Calculations on the nickel indium tantalum oxide Ni$_2$InTaO$_6$ in R3, no. 146 with r²SCAN+U yield a magnetization M of 0.00 μ_B/atom.

Calculations on the magnesium manganese telluride MgMnTe$_2$ in P$\bar{4}$m2, no. 115 with r2SCAN yield a magnetization M of 0.00 μ_B/atom.

Calculations on wurtzite-derived manganese germanium nitride with r2SCAN yield a magnetization M of 0.00 μ_B/atom.

Calculations on Cr$_2$SeSBr$_2$ in Pmm2, no. 25 with r²SCAN+rVV10 yield a magnetization M of 1.00 μ_B/atom.

Calculations on the yttrium bismuth manganese oxide YBi$_2$MnO$_6$ in P1, no. 1 with r²SCAN+U yield a magnetization M of 0.40 μ_B/atom.

With r2SCAN, we obtain for the Pd-Pt-Au compound Pd$_2$PtAu$_2$ in R$\bar{3}$m, no. 166 a magnetization M of 0.00 μ_B/atom.

With PBEsol, we obtain for the Ti-Re-Be compound Ti$_2$ReBe in Pmma, no. 51 a magnetization M of 0.00 μ_B/atom.

With vdW-DF-cx+SOC, we obtain for Ni2Co4Al3 in P-3m1 (on the lattice of Ti2Co4Al3) a magnetization M of 0.59 μ_B/atom.

Calculations on IrCs$_4$S$_3$O in P1, no. 1 with r2SCAN (remark: not the ground state) yield a magnetization M of 0.33 μ_B/atom.

With r2SCAN, we obtain for HfSc$_2$GeSe$_6$ in R$\bar{3}$, no. 148 a magnetization M of 0.00 μ_B/atom.

With TM, we obtain for the (001) surface of Fe3Pt2 in I4/mmm (9.2 Å film) a magnetization M of 2.01 μ_B/atom.

With r²SCAN+rVV10, we obtain for SnH$_6$S$_2$Cl$_6$ in P321, no. 150 a magnetization M of 0.00 μ_B/atom.

Calculations on Er in P63/mmc with MS2 (remark: 4f moments left out) yield a magnetization M of 0.00 μ_B/atom. Experiment gives Er (P63/mmc) a saturation moment per atom of 9.1 μB (0 K).

Calculations on CoPb$_2$PO$_6$ in Fm$\bar{3}$m, no. 225 with MS-B86bl yield a magnetization M of 0.40 μ_B/atom.

Calculations on the strontium osmium rhodium boride SrOs$_3$RhB$_4$ in I$\bar{4}$, no. 82 with r2SCAN yield a magnetization M of 0.00 μ_B/atom.

Calculations on the silver aluminum chromium sulfide AgAlCr$_4$S$_8$ in F$\bar{4}$3m, no. 216 with r2SCAN yield a magnetization M of 0.00 μ_B/atom.